{"formula": "CdZn2Sb2", "sg": "P-3m1", "xc": "PET-OMAD-S (machine-learned potential)", "cell volume V (5 atoms) [Å³]": 116.5}
{"formula": "tetragonal Ti2MnRh5B2", "sg": "P4/mbm", "xc": "PBEsol", "unit cell volume (20 atoms) [Å³]": 248.0}